Computed values

We ran r²SCAN on PdNiCu2 (R-3m) and found that its net magnetic moment is 0.40 μB per formula unit.
When alpha-sodium iridate is calculated with r²SCAN (remark: the magnetic order is undecided), the net magnetic moment is 0.00 μB per formula unit.
When TaSeS (P3m1) is calculated with r²SCAN, the net magnetic moment is 0.00 μB per formula unit.
When Nb3Co4B7 (Cmcm) is calculated with PBE, the net magnetic moment is 0.43 μB per formula unit.
When CsRb2UF8 (I-4m2) is calculated with r2SCAN+U, the net magnetic moment is 1.00 μB per formula unit.
When K2Mg2(CO3)3 (P63/mmc) is calculated with r2SCAN+rVV10, the net magnetic moment is 0.00 μB per formula unit.
When Hg6SnAs2S2F6 (P3m1) is calculated with r²SCAN, the net magnetic moment is 0.00 μB per formula unit.
When FeSeF (P3m1) is calculated with LDA (remark: another spin order may be lower), the net magnetic moment is 2.96 μB per formula unit.
We ran r2SCAN+rVV10 on NaGe6As6 (C2/m) and found that its net magnetic moment is 0.00 μB per formula unit.
When W2Mn3Si (P63/mmc) is calculated with SCAN (remark: other calculations of this phase find no net moment), the net magnetic moment is 4.87 μB per formula unit.
When Rb4BaI6 (R-3c) is calculated with r2SCAN+rVV10, the net magnetic moment is 0.00 μB per formula unit.
We ran PBEsol on MnFe3PtNi (Pm) (remark: another spin order may be lower) and found that its net magnetic moment is 8.98 μB per formula unit.
We ran mTASK on MnPtCu2 (P4/mmm) and found that its net magnetic moment is 4.8 μB per formula unit.
We ran r²SCAN on IrAu (P-6m2) (remark: another spin order may be lower) and found that its net magnetic moment is 0.58 μB per formula unit.
We ran r²SCAN on Ca2Mg2Zn15 (R-3m) and found that its net magnetic moment is 0.00 μB per formula unit.
We ran WC on Sr2RuAlO6 (Fm-3m) (remark: not the ground state) and found that its net magnetic moment is 2.55 μB per formula unit.
We ran r²SCAN on Ti5MoSb3 (P63/mcm) (remark: the magnetic order is undecided) and found that its net magnetic moment is 0.32 μB per formula unit.
When TiPt8 (I4/mmm) is calculated with r²SCAN, the net magnetic moment is 0.00 μB per formula unit.
We ran r²SCAN on ScZrPd (P4mm) and found that its net magnetic moment is 0.40 μB per formula unit.
We ran r²SCAN on Fe5Co3 (Imm2) and found that its net magnetic moment is 19.27 μB per formula unit.
We ran AM05 on Ti3PbO (Pm-3m) (remark: another spin order may be lower) and found that its net magnetic moment is 1.96 μB per formula unit.
When NiVO4 (C2/c) is calculated with r2SCAN+rVV10 (remark: other calculations of this phase find no net moment), the net magnetic moment is 1.00 μB per formula unit.
When rock salt vanadium nitride is calculated with r2SCAN+D4 (remark: in its own antiferromagnetic order), the net magnetic moment is 0.00 μB per formula unit.
We ran r2SCAN+rVV10 on FeZrF6 (R-3) and found that its net magnetic moment is 0.00 μB per formula unit.
When Mn2SbNbO7 (Ima2) is calculated with r²SCAN, the net magnetic moment is 0.00 μB per formula unit.
When Cu4Mo5O17 (P-1) is calculated with HSE06, the net magnetic moment is 0.00 μB per formula unit.
We ran r²SCAN on La5Ni2Sn (Fmmm) and found that its net magnetic moment is 0.00 μB per formula unit.
We ran PBEsol on Mn2PtNi9 (P4/mmm) (remark: another spin order may be lower) and found that its net magnetic moment is 12.55 μB per formula unit.
We ran r²SCAN on ZnWSiN4 (R-3) and found that its net magnetic moment is 0.00 μB per formula unit.
When Mn2Co2N (Cmmm) is calculated with PBE (remark: another spin order may be lower), the net magnetic moment is 6.73 μB per formula unit.
When Hg2Fe3O2F7 (C2/m) is calculated with PBE+U, the net magnetic moment is 0.00 μB per formula unit.
We ran PBE on MgZnSn (F-43m) and found that its net magnetic moment is 0.00 μB per formula unit.